Calculated properties

At the DFT (r2SCAN) level, NASICON-type RbTi2(PO4)3 shows a single-axis rms displacement u_rms (Rb, 0 K) of 0.055 Å, a single-axis rms displacement u_rms (Ti, 0 K) of 0.038 Å, a single-axis rms displacement u_rms (P, 0 K) of 0.039 Å and a single-axis rms displacement u_rms (O, 0 K) of 0.061 Å.
According to r2SCAN+rVV10, tetragonal Ba6Zn6ZrS14 in I4/mcm has a single-axis rms displacement u_rms (Ba, 0 K) of 0.042 Å, a single-axis rms displacement u_rms (Zn, 0 K) of 0.047 Å, a single-axis rms displacement u_rms (Zr, 0 K) of 0.039 Å and a single-axis rms displacement u_rms (S, 0 K) of 0.055 Å.